First-principles data

crystal, space group, system, theory, remark, result, lab value
FeGe, C2/m, at 300 K, r²SCAN, -, third-order anharmonic force in classically sampled thermal configurations as a percent of the harmonic force 18; 4ph percentage of the scattering rate of heat-carrying modes 7; percentage contribution of tunneling to thermal conductivity 7, -
Cu₂Zn₇Ga₂, "C2/m, No. 12", -, r²SCAN, -, imaginary part of the interband dielectric function at 3 eV 11; imaginary part of the interband dielectric function at 5 eV 3.5, -
P21/m V2O5(001) on I4/mmm La2O2Te(101), -, -, r²SCAN+rVV10 with HSE06 band edges, -, valence band lineup (V₂O₅ measured from La₂O₂Te) -2.77 eV; conduction band lineup (V₂O₅ measured from La₂O₂Te) -2.56 eV, -
CsUZrTe₅, "Pmma, No. 51", +0.75% shear strain between [001] and [010], HSE06, -, calculated bandgap 0.00 eV, -
V₂PtSnSb₂, "Cmcm, No. 63", "double counting: fixed, bands: pbesol, kelvin: 600", PBEsol+DMFT at 600 K with a fixed double counting, -, magnetic-ion contribution to the states at the poorer edge of the DMFT gap (0 if there is no gap or a wide band sets it) 0.00 %, -
Tl2SCl6, Immm, on the lattice of K2SCl6, HISS, -, lowest zone-center optical phonon frequency (negative if imaginary) 29.66 cm⁻¹, -
AgAl, "P6₃/m, No. 176", -, SCAN+rVV10, doubtful, D(E) averaged from about 0.4 eV below to about 0.4 eV above EF 0.190 states/eV per atom, -
"hydrogenated amorphous silicon, with 10% H", -, "H vacancy, mean over sites", HSE06, this method failed its lab check in oxides; a learned potential made the glass; the carrier often lies away from the defect, E(+/−) - E_VBM 0.63 eV; E_CBM - E(+/−) 0.84 eV, -
NiPt, Pmma, -, r²SCAN, "metallic, and in good metals electrons carry most of the heat", Wiedemann–Franz estimate of the electron thermal conductivity in PBEsol at room temperature 100 W/(m·K); bulk modulus divided by modulus of rigidity 3.94; longitudinal wave speed cL 4.29 km s⁻¹; S-wave velocity VS 1.87 km s⁻¹; vm 2.11 km s⁻¹; Debye temperature 266 K; minimum lattice contribution to the thermal conductivity 0.80 W/(m·K), -
MgIn₁₅Sn₄, "P4/mmm, No. 123", -, r²SCAN, -, formation enthalpy 0.04 eV per atom, -
ZnGaCr₄S₈, "F-43m, No. 216", -, r²SCAN, -, imaginary part of the interband dielectric function at 3 eV 6.1; imaginary part of the interband dielectric function at 5 eV 9.2, -
CuIn₃Sn, "C2/m, No. 12", -, r²SCAN, -, V/N 23.4 Å³/atom, -
antifluorite Li₂O, -, -, the RPA on formation and cohesion (on r²SCAN's orbitals), -, cohesive energy E_coh from ACFDT-RPA 3.82 eV per atom; RPA energy of formation ΔEf -2.05 eV per atom, "cohesive energy = 4.16 eV per atom, formation enthalpy = -2.058 eV/atom (fluorite type, 298 K)"
ZrCoBi, F-43m, -, DD-r²SCANH with spin-orbit coupling, -, DD-r2SCANH minimum direct gap minus fundamental gap 0.73 eV, -
Pm-3m ScAl3(110) on I-42d AgAlTe2(101), -, -, r²SCAN+rVV10, -, shortest film–substrate distance 2.55 Å; interfacial dipole shift -0.87 eV, -
amorphous Fe61Co19B15W5, -, -, r²SCAN, a learned potential made the glass, dens. 8.47 g cm⁻³, -
C₇H₆N₄Se, "P-1, No. 2", -, HSE06+D3(BJ), -, calculated bandgap 2.64 eV, -
Sr₂Mg₃Pd₄, "Cmce, No. 64", -, r²SCAN, -, density of states at the Fermi level 0.33 per eV per atom, -
Ba₅Sb₃O, "I4/mcm, No. 140", -, r²SCAN+rVV10, -, electric field gradient (EFG) Vzz at oxygen nuclei -0.41 ×10²¹ V/m²; (Vxx − Vyy)/Vzz at the O site 0.04; magnitude of CQ(O) 0.255 MHz; highest-frequency O NQR line 0.077 MHz, -
TaCoRuAl, "F-43m, No. 216", -, r²SCAN+SOC, -, orbital contribution to the Co magnetic moment with spins oriented along the c axis 0.056 Bohr magnetons; orbital contribution to the Ru magnetic moment with spins oriented along the c axis 0.006 Bohr magnetons; Co orbital magnetic moment (spin quantization axis along a) 0.052 Bohr magnetons, -
alpha-HgI2, P42/nmc, -, r²SCAN+rVV10, -, formation enthalpy -0.33 eV per atom, "formation enthalpy = -0.363 eV/atom (red, 298.15 K)"
Rb₂Al₂Si₃O₁₀, "Fdd2, No. 43", -, r²SCAN, -, energy above hull (E_hull) 14 meV/atom; E_coh 6.03 eV per atom; mass per unit volume 2.97 g cm⁻³, -
rhombohedral DyOF, -, "(0001) slab, 6.3 Å film", PBEsol, -, D(E) averaged from about 0.2 eV below to about 0.2 eV above EF 2.651 states/eV per atom; DOS spin polarization near EF -100 %; largest atomic spin magnetic moment 4.827 Bohr magnetons, -
Th₂PaPuSe₄, "P2/m, No. 10", -, r²SCAN+rVV10, -, net magnetic moment μ 0.00 μB per atom, -